First-principles data

r2SCAN predicts that trigonal ZnMg<sub>5</sub>Se<sub>5</sub>Te [P3] has a volume of the unit cell (Z = 1) of 320.5 Å³. PBEsol predicts that tetragonal intermetallic MoPt<sub>6</sub>Pd [P4/mmm] has a conventional cell volume (Z = 1) of 119.3 Å³.